Computed values

compound & space group & system & functional & result \\
\hline
Sr2Pd4InSn3 & P-4m2 & - & r2SCAN & energy above hull 0.0 meV/atom; cohesive energy 3.96 eV/atom; states at Fermi level 0.51 per eV per atom; unenhanced Sommerfeld coefficient 12.0 mJ/(mol K²); density 7.65 g/cm³; formation energy with spin-orbit coupling -0.740 eV/atom \\
BaAg$_{2}$Zn intermetallic & R-3m, #166 & - & r2SCAN & energy above hull 45 meV/atom; cohesive energy 2.53 eV/atom; states at Fermi level 0.49 per eV per atom; unenhanced Sommerfeld coefficient 4.60 mJ/(mol K²); density 6.59 g/cm³ \\
lithium cobalt chromium oxide Li$_{2}$CoCr$_{2}$O$_{6}$ & C2/m, #12 & - & r2SCAN+U & energy above hull 75 meV/atom; states at Fermi level 0.22 per eV per atom; unenhanced Sommerfeld coefficient 5.7 mJ/(mol K²); density 4.45 g/cm³ \\
copper rhodium oxide CuRhO$_{2}$ & P6$_{3}$/mmc, #194 & - & r2SCAN+U, quasi-harmonic to first order, at constant pressure, with the electrons' part, if any & heat capacity at constant pressure at 300 K by r2SCAN+U 75.2 J/(mol K) \\
TiCoAl intermetallic & Pnma, #62 & - & r2SCAN & energy above hull 132 meV/atom; cohesive energy 4.75 eV/atom; states at Fermi level 0.53 per eV per atom; unenhanced Sommerfeld coefficient 3.72 mJ/(mol K²); density 5.39 g/cm³ \\
CuAsTe & C2/m, #12 & - & r2SCAN & energy above hull 103 meV/atom; cohesive energy 2.97 eV/atom; states at Fermi level 0.34 per eV per atom; unenhanced Sommerfeld coefficient 2.40 mJ/(mol K²); density 6.05 g/cm³; formation energy with spin-orbit coupling 0.038 eV/atom \\
LiHSO4 & P21/c & - & r2SCAN+rVV10 & isochoric heat capacity (50 K) 21.7 J/(mol K); isochoric heat capacity (100 K) 43.4 J/(mol K); isochoric heat capacity (200 K) 75.6 J/(mol K); isochoric heat capacity (298 K) 99.4 J/(mol K); isochoric heat capacity (600 K) 137.9 J/(mol K); isochoric heat capacity (1000 K) 156.1 J/(mol K) \\
TiNb$_{2}$Co$_{6}$Ga$_{3}$ intermetallic & Immm, #71 & - & PBEsol+DMFT & electronic heat capacity coefficient γ 81.84 mJ/(mol K²) \\
Cu3Pb3Se5Te & P3m1 & on the lattice of Sn3Pb3Se5Te & PBEsol+DMFT & electronic heat capacity coefficient γ 27.85 mJ/(mol K²) \\
Zr$_{2}$Pt$_{2}$In intermetallic & P4$_{2}$/mnm, #136 & - & r2SCAN & energy above hull 0.0 meV/atom; cohesive energy 6.09 eV/atom; states at Fermi level 0.53 per eV per atom; unenhanced Sommerfeld coefficient 6.25 mJ/(mol K²); density 11.76 g/cm³; formation energy with spin-orbit coupling -1.055 eV/atom \\
ordered Mg$_{0.25}$Cd$_{0.25}$Zn$_{0.5}$S & I-42m, #121 & - & r2SCAN & vibrational entropy (50 K) 7.0 J/(mol K); vibrational entropy (100 K) 19.8 J/(mol K); vibrational entropy (200 K) 43.0 J/(mol K); vibrational entropy (298 K) 60.0 J/(mol K); vibrational entropy (600 K) 93.0 J/(mol K); vibrational entropy (1000 K) 118.0 J/(mol K) \\
ScHf3Al8 & R3m & - & r2SCAN & energy above hull 6 meV/atom; cohesive energy 4.83 eV/atom; states at Fermi level 0.37 per eV per atom; unenhanced Sommerfeld coefficient 10.4 mJ/(mol K²); density 6.38 g/cm³; formation energy with spin-orbit coupling -0.511 eV/atom \\
La4Pd12Cu & Im-3m & - & r2SCAN & energy above hull 0.0 meV/atom; cohesive energy 4.84 eV/atom; states at Fermi level 0.22 per eV per atom; unenhanced Sommerfeld coefficient 9.0 mJ/(mol K²); density 10.01 g/cm³ \\
thallium radium oxide TlRaO$_{3}$ & Pm-3m, #221 & - & PBEsol, quasi-harmonic to first order, at constant pressure, with the electrons' part, if any & heat capacity at constant pressure at 300 K by PBEsol 123.5 J/(mol K) \\
SrLa3Fe & Pm-3m & - & r2SCAN & energy above hull 181 meV/atom; cohesive energy 3.47 eV/atom; states at Fermi level 0.61 per eV per atom; unenhanced Sommerfeld coefficient 7.25 mJ/(mol K²); density 5.07 g/cm³ \\
W3Mo & I4/mmm & - & r2SCAN & energy above hull 4 meV/atom; cohesive energy 7.38 eV/atom; states at Fermi level 0.40 per eV per atom; unenhanced Sommerfeld coefficient 3.76 mJ/(mol K²); density 16.96 g/cm³; formation energy with spin-orbit coupling 0.006 eV/atom \\